Within MACE-MPA-0 (machine-learned potential), CoCu in P3m1 is found to have a unit cell volume of 45.70 Å³, a number of atoms in the cell of 4 and a volume per atom of 11.42 Å³. Within HSE06, Mg₂Hg₂ZnSe₅ in R3m is found to have a unit cell volume (hexagonal axes) of 808.4 Å³ and a number of formula units Z of 3. MgLiN in F4̄3m was studied in LAK, where its unit cell volume equals 121.7 Å³ and its number of atoms in the cell equals 12. LaRhSi in P2₁3 was studied in r2SCAN+rVV10, where its unit cell volume equals 258.6 Å³, its number of formula units Z equals 4 and its volume per atom equals 21.55 Å³. KAgCeCl6 in P-31c was studied in r2SCAN+rVV10, where its unit cell volume (18 atoms) equals 543.8 Å³. Within LDA, AlSe in R-3m is found to have a unit cell volume (hexagonal axes) of 287.0 Å³ and a number of formula units Z of 6. Co₇Sn in Fm3̄m was studied in PBEsol, where its unit cell volume (Z = 4) equals 367.5 Å³. CaCu₂Al in P6₃/mmc was studied in HSE06, where its unit cell volume (Z = 2) equals 157.7 Å³ and its volume per atom equals 19.71 Å³. Within PBE+U, KNi2F7 in Cmmm is found to have a unit cell volume of 248.0 Å³ and a number of atoms in the cell of 20. Within r2SCAN, Pb3Sn2CdS6 in C2/m is found to have a unit cell volume of 602.5 Å³ and a number of atoms in the cell of 24. alpha-Fe was studied in CHGNet 0.3.0 (machine-learned potential), where its unit cell volume (2 atoms) equals 23.08 Å³. Within PBEsol, AlZr₅C₆ in C2/m is found to have a unit cell volume (24 atoms) of 297.0 Å³ and a volume per atom of 12.37 Å³. Within r2SCAN, TcRh₂ in R3̄m is found to have a unit cell volume (hexagonal axes, Z = 3) of 124.6 Å³. Y₂BiTe in Imma was studied in PBEsol, where its unit cell volume equals 935.9 Å³ and its number of atoms in the cell equals 32. zircon-type PuSiO₄ was studied in r2SCAN, where its unit cell volume (24 atoms) equals 302.2 Å³. Al₂Se₅ in C2/m was studied in PET-MAD-S 1.6+D3(BJ) (machine-learned potential), where its unit cell volume (Z = 2) equals 349.1 Å³ and its volume per atom equals 24.94 Å³. InGa3O6 in Cm was studied in PBE, where its unit cell volume equals 237.3 Å³ and its number of atoms in the cell equals 20. Within r2SCAN, HfFeSi in Pnma is found to have a unit cell volume (12 atoms) of 178.8 Å³. SnGeSi₂O₈ in Immm was studied in LDA, where its unit cell volume equals 218.2 Å³ and its number of formula units Z equals 2. AgIn₂ in I4/mmm was studied in SevenNet-0 (machine-learned potential), where its unit cell volume equals 138.9 Å³ and its number of atoms in the cell equals 6. Within optPBE-vdW, BeCdSeTe in Pmm2 is found to have a unit cell volume (4 atoms) of 104.8 Å³. LiZr₅Te₄ in I4̄ was studied in r2SCAN+rVV10, where its unit cell volume (Z = 2) equals 463.2 Å³. TiMo2Ge6 in C222 was studied in HSE06, where its unit cell volume equals 271.2 Å³ and its number of formula units Z equals 2. full-Heusler Co₂CrGa was studied in PBEsol, where its unit cell volume equals 179.5 Å³, its number of atoms in the cell equals 16 and its volume per atom equals 11.22 Å³.